Simulation summary

formula, functional, remark, vibrational entropy at 300 K [k_B per atom], zero-point energy [meV/atom]
amorphous Ti39Zr32W29, DFT-r2SCAN, a learned potential made the glass; some cells are partly ordered, 4.38, 28.3
amorphous Al0.66Ca0.2Si0.14O1.12N0.23, r²SCAN+rVV10, a learned potential made the glass, 1.74, 88.6
amorphous In67Ga33 oxide, r²SCAN+rVV10, a learned potential made the glass, 2.61, 63.3
amorphous In2O3-ZnO-Al2O3 (molar ratio 43.8:43.8:12.5), r²SCAN+rVV10, a learned potential made the glass, 2.59, 64.0
amorphous Si60C40 at 2.266 g/cm³, r²SCAN+rVV10, a learned potential made the glass, 1.62, 87.1
amorphous Ge37Sb24S39, r²SCAN+rVV10, a learned potential made the glass, 4.33, 32.5
"amorphous SnO2-In2O3-ZnO (17.4 mol% ZnO and 8.7 mol% In2O3, balance SnO2)", r²SCAN+rVV10, a learned potential made the glass, 2.45, 66.3
amorphous SnO2/HfO2-doped ZnO (12 mol% SnO2 and 8 mol% HfO2), r²SCAN+rVV10, a learned potential made the glass, 2.74, 60.0
amorphous TiO2-Nb2O5-PbO (molar ratio 82.2:11.1:6.7), r²SCAN+rVV10, a learned potential made the glass, 2.20, 72.8
amorphous ZrO2-SiO2-Y2O3 (molar ratio 50:33.7:16.3), r²SCAN+rVV10, a learned potential made the glass, 2.18, 76.8
amorphous ZnO-GeO2-WO3-Ga2O3 (molar ratio 44:30.4:20.9:4.7), r²SCAN+rVV10, a learned potential made the glass, 2.55, 70.9
amorphous Fe75.8B22Nb2Ag0.2, DFT-r2SCAN, a learned potential made the glass, 2.92, 50.5
amorphous C0.84H0.16 (ρ = 2.665 g/cm³), r²SCAN+rVV10, a learned potential made the glass; the glass is under strong stress, 0.494, 195
amorphous Al0.56Si0.44O1.07N0.44, r²SCAN+rVV10, a learned potential made the glass, 1.49, 99.3
amorphous HfO2-SiO2-Al2O3-TiO2 (molar ratio 57.1:25.4:5.8:11.6), r²SCAN+rVV10, a learned potential made the glass, 2.15, 79.6
amorphous Ti58Mo24Si12W6, DFT-r2SCAN, a learned potential made the glass, 3.64, 36.9
amorphous ZrO2-La2O3-TiO2 (molar ratio 81.6:11.7:6.7), r²SCAN+rVV10, a learned potential made the glass, 2.42, 65.0
amorphous Te69As16Ge15, r²SCAN+rVV10, a learned potential made the glass, 5.75, 20.0
amorphous Si68Mg32 oxynitride with 40% N, r²SCAN+rVV10, a learned potential made the glass, 1.58, 98.8
amorphous Se52Te30In11Ag7, r²SCAN+rVV10, a learned potential made the glass, 5.60, 20.5
amorphous TiO2-La2O3-Al2O3 (molar ratio 68.4:23.7:7.9), r²SCAN+rVV10, a learned potential made the glass, 2.37, 69.0
amorphous SiO2-Al2O3-B2O3 (molar ratio 73.4:20.3:6.3), r²SCAN+rVV10, a learned potential made the glass, 1.68, 103
amorphous Si0.82Mg0.18O1.44N0.25, r²SCAN+rVV10, a learned potential made the glass; the cells have voids, 1.64, 101
amorphous Ni63Ti21P16, DFT-r2SCAN, a learned potential made the glass, 3.45, 39.4
amorphous Ta2O5-TiO2-Bi2O3 (molar ratio 35.7:57.1:7.1), r²SCAN+rVV10, a learned potential made the glass, 2.38, 71.2
amorphous Zr36Hf26Nb23Al15 oxide, r²SCAN+rVV10, a learned potential made the glass, 2.20, 72.3
amorphous B2O3-SiO2-ZrO2 (molar ratio 43.9:40.3:15.8), r²SCAN+rVV10, a learned potential made the glass, 1.73, 115
amorphous Se64Te22Ga14, r²SCAN+rVV10, a learned potential made the glass, 5.28, 23.7
amorphous Te37Ge34Se29, r²SCAN+rVV10, a learned potential made the glass, 5.24, 23.8
amorphous Si40Te39Ge21, r²SCAN+rVV10, a learned potential made the glass, 4.26, 36.4
amorphous SnO2-Ga2O3 (molar ratio 83:17), r²SCAN+rVV10, a learned potential made the glass, 2.33, 69.6
amorphous SiO2-P2O5-Al2O3 (molar ratio 81:10.1:8.9), r²SCAN+rVV10, a learned potential made the glass; the cells have voids, 1.71, 104